Y$_5$Zn$_4$In (space group P4/mmm)
functional: DFT (r2SCAN)
mean interband ε2 from 800 to 2500 nm: 18

Nb$_5$Ru$_6$Cu (space group Immm)
functional: DFT (r2SCAN)
mean interband ε2 from 800 to 2500 nm: 54